{"formula": "La2NiSnS6", "sg": "Pmc2_1, No. 26", "xc": "r2SCAN+rVV10", "atomic volume [Å3/atom]": 21.3}